First-principles data

| crystal | space group | functional | remark | result |
|---|---|---|---|---|
| AgCu2AlS4 | I-42m | PBEsol+D3(BJ) | - | volume of the conventional unit cell 290.7 Å³; number of atoms in the cell 16 |
| CaV3O8 | P2_1/m, #11 | r2SCANh | - | volume of the conventional unit cell 299.0 Å³; number of atoms in the cell 24; volume per atom 12.46 Å³ |
| NbIn3Sn | R-3m, #166 | r2SCAN+rVV10 | - | volume of the conventional unit cell (hexagonal axes, Z = 3) 402.0 Å³ |
| beta-cristobalite-type germanium dioxide | I-42d, #122 | DFT-PBEsol | - | volume of the conventional unit cell (12 atoms) 193.2 Å³; volume per atom 16.10 Å³ |
| HZO | Cmmm, #65 | DFT-r2SCAN | - | volume of the conventional unit cell 151.7 Å³; number of atoms in the cell 12 |
| KLiZnTe2 | I-4m2, #119 | N12-SX | - | volume of the conventional unit cell 284.4 Å³; number of formula units Z 2; volume per atom 28.44 Å³ |
| LaPt2GaGe | I4mm, #107 | DFT (LDA) | - | volume of the conventional unit cell (Z = 2) 188.1 Å³ |
| MgHgCdSe3 | P3m1, #156 | PET-OMAD-S (machine-learned potential) | - | volume of the conventional unit cell (Z = 2) 332.3 Å³ |
| antiperovskite potassium auride oxide | - | DFT-PBE | - | volume of the conventional unit cell (Z = 1) 149.9 Å³ |
| K2TaBiO6 | Fm-3m, #225 | PBE+U | - | volume of the conventional unit cell (40 atoms) 571.0 Å³ |
| LaAlF6 | Fm-3m, #225 | BLYP | - | volume of the conventional unit cell (32 atoms) 595.0 Å³ |
| BaNi3Ga2 | P6/mmm | DFT-r2SCAN | - | volume of the conventional unit cell (6 atoms) 99.18 Å³ |
| Sc2Te3 | Fddd | DFT-HSE06 | - | volume of the conventional unit cell (80 atoms) 2410 Å³ |
| PtSi | P63/mmc | DFT (LDA) | - | volume of the conventional unit cell (Z = 2) 62.08 Å³ |
| CoPt3Ni2Cu6 | Pmm2 | EAM (force field) | - | volume of the conventional unit cell 140.5 Å³; number of formula units Z 1 |
| Sc2CO | R-3m, #166 | DFT-r2SCAN | - | volume of the conventional unit cell (hexagonal axes) 143.6 Å³; number of atoms in the cell 12 |
| LaYScGaC | Pmmm | DFT-r2SCAN | - | volume of the conventional unit cell 343.3 Å³; number of formula units Z 3 |
| IrNi6Cu2Ag3 | Immm, #71 | DFT-r2SCAN | doubtful | volume of the conventional unit cell (Z = 2) 304.1 Å³ |
| MgPtPd2 | P4/mmm, #123 | DFT-r2SCAN | - | volume of the conventional unit cell 60.73 Å³; number of atoms in the cell 4 |
| CuZnHgBTe4 | I-4, #82 | MACE-MPA-0 (machine-learned potential) | - | volume of the conventional unit cell 440.2 Å³; number of atoms in the cell 16 |
| Mo | Im-3m | DFT-PBE | - | volume of the conventional unit cell 31.55 Å³; number of atoms in the cell 2; volume per atom 15.77 Å³ |
| CuZnGa3 | P-1 | DFT-r2SCAN | - | volume of the conventional unit cell 174.6 Å³; number of formula units Z 2 |
| ScZnIn | F-43m, #216 | DFT-r2SCAN | - | volume of the conventional unit cell (12 atoms) 255.2 Å³ |
| lithium thiogallate | Pna2_1, #33 | r2SCAN+D4 | - | volume of the conventional unit cell 316.2 Å³; number of atoms in the cell 16; volume per atom 19.76 Å³ |